DFT results

LiNd2S3 in C2/m | r2SCAN, from the optical spectrum | plasma energy of the free electrons: 3.68 eV
YNi4Si in Cmmm, same cell size and shape as YNi4Al | r²SCAN | resistivity at 300 K: 17.2 μΩ cm
mazorite (Ba3(PO4)2), Na_{Ba}, Wyckoff 6c, x = 0, y = 0, z = 0.21 | r2SCAN with HSE06 band edges | unpaired electrons (charge +1): 0.00 | unpaired electrons (charge 0): 1 | unpaired electrons (charge -1): 0.00
RbAgGaF6 in C2 | HSE | volume: 18.1 Å³ per atom